| crystal | space group | system | theory | thermopower at 300 K for a doping level of 1e+18 cm⁻³ [μV K⁻¹] | thermopower at 300 K for a doping level of 1e+19 cm⁻³ [μV K⁻¹] | thermopower at 300 K for a doping level of 1e+20 cm⁻³ [μV K⁻¹] |
|---|---|---|---|---|---|---|
| Zn5SeS4 | I-4m2 | electrons | HSE06 + SOC | -281 | -112 | -30 |